Computed values

rMS-RPBEl run on YCuNiP2 (space group I-4m2) finished: volume of the unit cell (Z = 2) = 145.9 Å³
r2SCAN run on Mg2TaAl5 (space group I4/mmm) finished: volume of the unit cell (16 atoms) = 272.0 Å³
SevenNet-l3i5 (machine-learned potential) run on IrCrO4 (space group Cmmm) (remark: not the ground state) finished: volume of the unit cell (12 atoms) = 129.0 Å³
PBEsol run on CaAg5Ga (space group I-4m2) finished: volume of the unit cell (14 atoms) = 259.6 Å³, volume per atom = 18.54 Å³